DFT results

According to r²SCAN + spin-orbit coupling, hole transport in ZrK2Si3O9 (P63/m) (remark: The holes are so heavy that they may hop rather than move in bands, which the calculation assumes) has a (S²σ/τ)_max at room temperature of 14 ×10¹⁰ W/(m K² s), a (S²σ/τ)_max at T = 600 K of 20 ×10¹⁰ W/(m K² s) and a (S²σ/τ)_max at T = 900 K of 21 ×10¹⁰ W/(m K² s).

At the r²SCAN + spin-orbit coupling level, electrons in Cu2HgSnS4 (Pmn21) (remark: The undoped crystal's own electrons and holes change the coefficient by 10 μV/K or more up to 10¹⁸ per cm³ at 300 K, up to 10¹⁹ at 600 K and up to 10¹⁹ at 900 K, and the second set's often at heavier doping and lower temperature too. Those values hang on the gap, and on giving electrons and holes the same relaxation time. r2SCAN usually makes a gap too narrow. HSE06 gives these bands a gap of 0.74 eV) shows a (S²σ/τ)_max at room temperature of 0.73 ×10¹⁰ W/(m K² s), a (S²σ/τ)_max at T = 600 K of 2.6 ×10¹⁰ W/(m K² s) and a (S²σ/τ)_max at T = 900 K of 5.7 ×10¹⁰ W/(m K² s).

According to r²SCAN + spin-orbit coupling, electrons in AlSb (P42/mnm) (remark: The undoped crystal's own electrons and holes change the coefficient by 10 μV/K or more up to 10¹⁸ per cm³ at 900 K, and the second set's often at heavier doping and lower temperature too. Those values hang on the gap, and on giving electrons and holes the same relaxation time. r2SCAN usually makes a gap too narrow. HSE06 gives these bands a gap of 1.12 eV) has a (S²σ/τ)_max at room temperature of 13 ×10¹⁰ W/(m K² s), a (S²σ/τ)_max at T = 600 K of 45 ×10¹⁰ W/(m K² s) and a (S²σ/τ)_max at T = 900 K of 86 ×10¹⁰ W/(m K² s).

At the HSE06 + spin-orbit coupling level, holes in Cu2SO4 (Fddd) shows a (S²σ/τ)_max at room temperature of 19 ×10¹⁰ W/(m K² s), a (S²σ/τ)_max at T = 600 K of 32 ×10¹⁰ W/(m K² s) and a (S²σ/τ)_max at T = 900 K of 37 ×10¹⁰ W/(m K² s).

At the r²SCAN + spin-orbit coupling level, hole transport in GeSi3 (P-4m2) (remark: The undoped crystal's own electrons and holes change the coefficient by 10 μV/K or more up to 10¹⁸ per cm³ at 600 K and up to 10¹⁹ at 900 K, and the second set's often at heavier doping and lower temperature too. Those values hang on the gap, and on giving electrons and holes the same relaxation time. r2SCAN usually makes a gap too narrow. HSE06 gives these bands a gap of 0.89 eV) shows a (S²σ/τ)_max at room temperature of 13 ×10¹⁰ W/(m K² s), a (S²σ/τ)_max at T = 600 K of 39 ×10¹⁰ W/(m K² s) and a (S²σ/τ)_max at T = 900 K of 70 ×10¹⁰ W/(m K² s).

According to HSE06 + spin-orbit coupling, hole transport in half-Heusler NiScSb has a (S²σ/τ)_max at room temperature of 7.1 ×10¹⁰ W/(m K² s), a (S²σ/τ)_max at T = 600 K of 24 ×10¹⁰ W/(m K² s) and a (S²σ/τ)_max at T = 900 K of 44 ×10¹⁰ W/(m K² s).

According to r²SCAN + spin-orbit coupling, hole transport in SmTlS2 (R-3m) has a (S²σ/τ)_max at room temperature of 2.7 ×10¹⁰ W/(m K² s), a (S²σ/τ)_max at T = 600 K of 7.4 ×10¹⁰ W/(m K² s) and a (S²σ/τ)_max at T = 900 K of 17 ×10¹⁰ W/(m K² s).

At the r²SCAN + spin-orbit coupling level, holes in Ag2SiP2 (I-42d) (remark: The undoped crystal's own electrons and holes change the coefficient by 10 μV/K or more up to 10¹⁸ per cm³ at 600 K and up to 10¹⁹ at 900 K, and the second set's often at heavier doping and lower temperature too. Those values, of which some even have their sign reversed, hang on the gap, and on giving electrons and holes the same relaxation time. r2SCAN usually makes a gap too narrow. HSE06 gives these bands a gap of 0.62 eV) shows a (PF/τ)_max (300 K, abs(S) ≥ 100 μV/K) of 2.2 ×10¹⁰ W/(m K² s) and a (PF/τ)_max (600 K, abs(S) ≥ 100 μV/K) of 7.2 ×10¹⁰ W/(m K² s).

According to HSE06 + spin-orbit coupling, conduction-band electrons in SnGa2Te (I-42d) has a (S²σ/τ)_max at room temperature of 12 ×10¹⁰ W/(m K² s), a (S²σ/τ)_max at T = 600 K of 38 ×10¹⁰ W/(m K² s) and a (S²σ/τ)_max at T = 900 K of 68 ×10¹⁰ W/(m K² s).

According to HSE06 + spin-orbit coupling, conduction-band electrons in MgGeP2 (P-4m2) has a (PF/τ)_max (600 K, abs(S) ≥ 100 μV/K) of 16 ×10¹⁰ W/(m K² s) and a (PF/τ)_max (900 K, abs(S) ≥ 100 μV/K) of 41 ×10¹⁰ W/(m K² s).

At the r²SCAN + spin-orbit coupling level, electrons in Ba2OTe (P4/nmm) shows a (S²σ/τ)_max at room temperature of 3.1 ×10¹⁰ W/(m K² s), a (S²σ/τ)_max at T = 600 K of 8.4 ×10¹⁰ W/(m K² s) and a (S²σ/τ)_max at T = 900 K of 14 ×10¹⁰ W/(m K² s).

At the r²SCAN + spin-orbit coupling level, hole transport in SnGeO3 (R-3) shows a (PF/τ)_max (900 K, abs(S) ≥ 100 μV/K) of 15 ×10¹⁰ W/(m K² s).

At the r²SCAN + spin-orbit coupling level, hole transport in TiLaO2N (I212121) shows a (S²σ/τ)_max at room temperature of 14 ×10¹⁰ W/(m K² s), a (S²σ/τ)_max at T = 600 K of 28 ×10¹⁰ W/(m K² s) and a (S²σ/τ)_max at T = 900 K of 41 ×10¹⁰ W/(m K² s).

According to HSE06 + spin-orbit coupling, electrons in Bi2Cu2O2TeSe (P4mm) has a (S²σ/τ)_max at T = 600 K of 26 ×10¹⁰ W/(m K² s) and a (S²σ/τ)_max at T = 900 K of 47 ×10¹⁰ W/(m K² s).

According to HSE06 + spin-orbit coupling, electrons in NaAlH4 (I41/a) has a (S²σ/τ)_max at room temperature of 24 ×10¹⁰ W/(m K² s), a (S²σ/τ)_max at T = 600 K of 73 ×10¹⁰ W/(m K² s) and a (S²σ/τ)_max at T = 900 K of 120 ×10¹⁰ W/(m K² s).

At the r²SCAN + spin-orbit coupling level, hole transport in AlNaP2O7 (P21/c) shows a (S²σ/τ)_max at room temperature of 8.1 ×10¹⁰ W/(m K² s).